DFT results

Within PET-MAD-S 1.6 (machine-learned potential), Cd1 Mg3 S2 Te2 (Pm) is found to have a unit cell volume of 226.9 Å³ and a number of formula units Z of 1.